First-principles data

Crystal, Symmetry, System, Functional, Static relative permittivity
Mg3GeS4, I-42m, same cell size and shape as Mg3GeSe4, r2SCAN, 11.7
Te2Se, R3m, -, r²SCAN and r²SCAN+rVV10, 89.3
Tl4V2O7, P-3m1, -, r2SCAN, 24.6
HfVSi2O7, C2, -, r²SCAN+U and HSE06, 8.6
GaPTe2Se2, P1, -, r2SCAN, 11.7
La4RhO7, C2/m, -, PBEsol+U, 25.5
Lu2OSeF2, R-3m, +1% isotropic strain within the (11-20) plane, PBEsol, 16.3
Zn3BeS4, I-42m, -, B3LYP, 8.6